Simulation summary

ScIn2N3 (P-3m1), Ti substituting for Sc, 1 in 4
functional: r2SCAN+D3(BJ)
calculated widest band gap in the vicinity of the Fermi level: 1.169 eV
calculated HOMO-LUMO energy gap ΔE_HL: 0.000 eV